First-principles data

When VCr3Al2 in P4mm is calculated with r2SCAN + SOC, the E_MCA is 0.0099 meV per magnetic atom and the magnetic polarization J (spin only) is 0.05 T.